First-principles data

| formula | symmetry | functional | result |
|---|---|---|---|
| orthorhombic Zn$_5$Ni$_4$Sc$_2$ | Fmmm, orthorhombic | r²SCAN | principal component of the electric field gradient at the scandium site 6.74 ×10²¹ V/m²; Sc-site field-gradient asymmetry parameter 0.09; magnitude of e²qQ/h at the Sc site 35.9 MHz; max. NQR freq. (Sc) 7.68 MHz; principal component of the electric field gradient at the nickel site 2.34 ×10²¹ V/m²; Ni-site field-gradient asymmetry parameter 0.10 |
| tetragonal Ga$_3$Cu | P4/mmm, tetragonal | r²SCAN | principal component of the electric field gradient at the copper site 0.31 ×10²¹ V/m²; Cu-site field-gradient asymmetry parameter 0.00; magnitude of e²qQ/h at the Cu site 1.66 MHz; max. NQR freq. (Cu) 0.830 MHz |